Simulation summary

| crystal | space group | theory | remark | result |
|---|---|---|---|---|
| CMgOTa | No. 129 | r2SCAN+rVV10 | - | total spin moment per formula unit 0.00 μB |
| InPd2U | No. 225 | r2SCAN | - | magnetic moment 0.00 μB/formula unit |
| Fe3GaO6 | No. 166 | r2SCAN+U | - | net magnetic moment 0.00 μB per formula unit |
| Sr4Ti3TaO12 | Im-3m | r2SCAN+U | - | total magnetic moment 0.96 μB per formula unit |
| CuLi5O12Si3Sr3 | No. 4 | r2SCAN | - | total spin moment per formula unit 0.00 μB |
| CoF6Pb | No. 12 | r2SCAN+U | - | total magnetic moment 0.00 μB/formula unit |
| Sr(SCN)2 | C2/c | r2SCAN | - | magnetic moment per formula unit 0.00 μB |
| Ni4RhSb3Sr | No. 38 | r2SCAN | - | magnetic moment per formula unit 0.00 μB |
| NaVO3 | R3m | r2SCAN | - | total magnetic moment per formula unit 0.00 μB |
| Co7Pt3 | No. 38 | PBEsol | another spin order may be lower | total magnetization per formula unit 12.80 μB |
| CrFeP4 | No. 10 | r2SCAN | - | net magnetic moment 0.00 μB per formula unit |
| NiPd3 | No. 221 | PBEsol | doubtful | total magnetic moment 1.43 μB/formula unit |
| Lu2B4O9 | P-1 | r2SCAN | - | total magnetization per formula unit 0.00 μB |
| FeMnPt6 | No. 123 | r2SCAN+rVV10 | - | total magnetic moment 9.45 μB per formula unit |
| CrI8K3Rb3 | No. 12 | r2SCAN+U+rVV10 | - | total magnetic moment 4.00 μB per formula unit |
| BaMo2O4 | No. 74 | r2SCAN0 | doubtful: it relaxed to a cell whose proportions differ from the given one's by over 8% | total magnetic moment 0.00 μB per formula unit |